{"compound": "Pd₃Ag₂Zn", "space_group": "P4/mmm", "method": "DFT-r2SCAN", "total magnetic moment per atom [μB per atom]": 0.00}
{"compound": "CsPuO2(CO3)", "space_group": "P63/mmc", "method": "DFT-r2SCAN", "total magnetic moment per atom [μB per atom]": 0.00}